Crystal & Space group & Functional & Result \\
\hline
Bi$_2$AlTe$_2$BrCl$_4$ & C2/c, no. 15 & r²SCAN+rVV10 & unit cell volume 2387 Å³; number of formula units Z 8; volume per atom 29.84 Å³ \\
GeSnPSb & R3m, no. 160 & PBE+D3(BJ) & unit-cell volume (hexagonal axes, 12 atoms) 356.5 Å³ \\
Ba$_3$AuI$_2$ & C2/m, no. 12 & r²SCAN+rVV10 & cell volume 1010 Å³; number of formula units Z 4; volume per atom 42.07 Å³ \\
La8RhPd2 & C2/m & r2SCAN & conventional cell volume 716.8 Å³; number of formula units Z 2 \\
Al4PAs3 & Pmm2 & PBEsol & unit cell volume 178.2 Å³; number of formula units Z 1; volume per atom 22.27 Å³ \\
Cs$_5$Sr$_2$Sb$_3$ & I4/mmm, no. 139 & SevenNet-l3i5 (machine-learned potential) & unit cell volume 1011 Å³; number of formula units Z 2 \\
DySbTe$_3$ & R3m, no. 160 & rev-vdW-DF2 & unit cell volume (hexagonal axes, 15 atoms) 496.6 Å³ \\
SrBi$_2$O$_4$ & C2/m, no. 12 & r²SCAN+rVV10 & unit cell volume 497.3 Å³; number of atoms in the cell 28; volume per atom 17.76 Å³ \\
BaZrO3 & I4/mcm & r2SCAN & volume of the unit cell 297.4 Å³; number of formula units Z 4 \\
ZnF2 & R-3m & rev-vdW-DF2 & unit cell volume (hexagonal axes) 107.8 Å³; number of atoms in the cell 9 \\
CdHgSSe & P3m1, no. 156 & PBEsol & unit-cell volume 107.3 Å³; number of formula units Z 1 \\
Cs$_2$PtH$_4$ & I4/mmm, no. 139 & MS2 & volume of the conventional unit cell (14 atoms) 337.6 Å³ \\
MoIr$_2$CuAl$_4$ & P4mm, no. 99 & PET-OMat-S (machine-learned potential) & cell volume 112.3 Å³; number of formula units Z 1 \\
fcc Ru & - & LAK & conventional cell volume 56.55 Å³; number of atoms in the cell 4; volume per atom 14.14 Å³ \\
Cs4KCuO2S & P4/mmm & r2SCAN & volume of the conventional unit cell 304.4 Å³; number of formula units Z 1 \\
AgSb & P$\bar{6}$m2, no. 187 & r2SCAN & volume of the unit cell 46.22 Å³; number of atoms in the cell 2 \\
LaGaTeSe & Pm, no. 6 & WC & unit cell volume 209.5 Å³; number of atoms in the cell 8; volume per atom 26.19 Å³ \\
VWO$_5$ & I4mm, no. 107 & r2SCAN & unit cell volume (14 atoms) 231.7 Å³; volume per atom 16.55 Å³ \\
TaRuCo$_2$ & P4/mmm, no. 123 & SevenNet-l3i5 (machine-learned potential) & unit cell volume (4 atoms) 52.84 Å³; volume per atom 13.21 Å³ \\
LiFeTiO4 & P4122 & r²SCAN+U & unit cell volume 289.0 Å³; number of formula units Z 4 \\
Ni$_4$B$_3$ & Pnma, no. 62 & PBE & cell volume 236.3 Å³; number of atoms in the cell 28; volume per atom 8.440 Å³ \\
CsInS$_2$ & R$\bar{3}$m, no. 166 & PET-MAD-S 1.6 (machine-learned potential) & cell volume V (hexagonal axes) 323.6 Å³; number of formula units Z 3 \\
Li$_2$CaY$_3$S$_6$ & C2/m, no. 12 & PET-OMat-S (machine-learned potential) & volume of the conventional unit cell (Z = 2) 504.7 Å³ \\
Ta$_6$WSi & Pm$\bar{3}$, no. 200 & r2SCAN & volume of the conventional unit cell 137.5 Å³; number of formula units Z 1 \\